DFT results

When Co at the In position in In<sub>2</sub>Ti<sub>2</sub>O<sub>7</sub> (space group C2/m, No. 12) is calculated with r²SCAN with HSE06 band edges (remark: further charges may be stable), the (+/2+) defect level above the top of the valence band is 0.94 eV, the (+/2+) defect level below the bottom of the conduction band is 3.93 eV, the (0/+) defect level above the top of the valence band is 1.24 eV, the (0/+) defect level below the bottom of the conduction band is 3.62 eV, the (-/0) defect level above the top of the valence band is 2.54 eV and the (-/0) defect level below the bottom of the conduction band is 2.32 eV.
When Sr vacancy in Sr3Al3Ge2SbO14 (space group P321) is calculated with r²SCAN with HSE06 band edges (remark: further charges may be stable), the (2-/-) defect level above the top of the valence band is 2.16 eV and the (2-/-) defect level below the bottom of the conduction band is 3.31 eV.
When a vacancy of Si next to a vacancy of Si in diamond cubic Si (space group Fd-3m) is calculated with hybrid DFT (HSE06), the (0/+) defect level above the top of the valence band is 0.14 eV, the (0/+) defect level below the bottom of the conduction band is 1.01 eV, the (-/0) defect level above the top of the valence band is 0.81 eV, the (-/0) defect level below the bottom of the conduction band is 0.33 eV, the (2-/-) defect level above the top of the valence band is 0.94 eV and the (2-/-) defect level below the bottom of the conduction band is 0.21 eV.
We ran r²SCAN with HSE06 band edges on P at the Si position in BeZnSi<sub>2</sub>As<sub>4</sub> (space group I-4, No. 82) (2d site at (0, 0.5, 0.75)) and found that its (0/+) defect level above the top of the valence band is 1.35 eV, its (0/+) defect level below the bottom of the conduction band is 0.41 eV, its (-/0) defect level above the top of the valence band is 1.68 eV and its (-/0) defect level below the bottom of the conduction band is 0.08 eV.
When the Ba vacancy in Ba<sub>2</sub>TiOF<sub>6</sub> (space group Cc, No. 9) (position 4a, x/a = 0, y/b = 0.12, z/c = 0) is calculated with DD-RSH-CAM, the (+/2+) defect level above the top of the valence band is 2.14 eV, the (+/2+) defect level below the bottom of the conduction band is 6.61 eV, the (0/+) defect level above the top of the valence band is 3.59 eV, the (0/+) defect level below the bottom of the conduction band is 5.16 eV, the (-/0) defect level above the top of the valence band is 3.73 eV and the (-/0) defect level below the bottom of the conduction band is 5.02 eV.
We ran r²SCAN with HSE06 band edges on Al at the Hf position in Sr<sub>2</sub>Hf<sub>3</sub>O<sub>8</sub> (space group C2/m, No. 12) (4h position, fractional coordinates 0, 0.26, 0.5) (remark: further charges may be stable) and found that its (-/0) defect level above the top of the valence band is 1.33 eV and its (-/0) defect level below the bottom of the conduction band is 4.62 eV.
We ran hybrid DFT (HSE06) on Sn_{Zn} in amorphous indium-gallium-zinc-oxygen (14.3 at.% In, 14.3 at.% Ga, 14.3 at.% Zn and 57.1 at.% O) (arithmetic mean over sites) (remark: this method failed its lab check; a learned potential made the glass; only 1 of 6 sites gave a value) and found that its (+/2+) defect level above the top of the valence band is 2.87 eV, its (+/2+) defect level below the bottom of the conduction band is -0.37 eV, its (0/+) defect level above the top of the valence band is 2.32 eV and its (0/+) defect level below the bottom of the conduction band is 0.18 eV.
We ran DD-RSH-CAM on In at the Ti position in rutile titanium(IV) oxide (space group P4<sub>2</sub>/mnm, No. 136) (remark: further charges may be stable) and found that its (-/0) defect level above the top of the valence band is 0.86 eV and its (-/0) defect level below the bottom of the conduction band is 3.21 eV.
When Sn at the Sb position in WSb<sub>2</sub>O<sub>6</sub> (space group P-1, No. 2) (Wyck. 2i, x/a = 0.38, y/b = 0.92, z/c = 0.33) is calculated with r²SCAN with HSE06 band edges, the (0/+) defect level above the top of the valence band is 1.18 eV, the (0/+) defect level below the bottom of the conduction band is 1.27 eV, the (-/0) defect level above the top of the valence band is 1.21 eV and the (-/0) defect level below the bottom of the conduction band is 1.23 eV.
We ran hybrid DFT (HSE06) on the Cd vacancy in HgCd<sub>2</sub>S<sub>3</sub> (space group Cmc2<sub>1</sub>, No. 36) and found that its (2+/4+) defect level above the top of the valence band is 0.24 eV, its (2+/4+) defect level below the bottom of the conduction band is 1.37 eV, its (0/2+) defect level above the top of the valence band is 0.76 eV, its (0/2+) defect level below the bottom of the conduction band is 0.86 eV, its (2-/0) defect level above the top of the valence band is 0.94 eV and its (2-/0) defect level below the bottom of the conduction band is 0.67 eV.
When F at the Se position in calcium selenogallate (space group Fddd, No. 70) (32h position, fractional coordinates 0.0, 0.09, 0.25) is calculated with hybrid DFT (HSE06), the (-/+) defect level above the top of the valence band is 1.98 eV and the (-/+) defect level below the bottom of the conduction band is 1.05 eV.
We ran hybrid DFT (HSE06) on the Ga vacancy complexed with C at the N position in wurtzite gallium mononitride (remark: C_N–v_Ga(0) can rearrange into a lower defect; C_N–v_Ga can rearrange into a lower defect) and found that its (3-/0) defect level above the top of the valence band is 2.39 eV and its (3-/0) defect level below the bottom of the conduction band is 0.81 eV.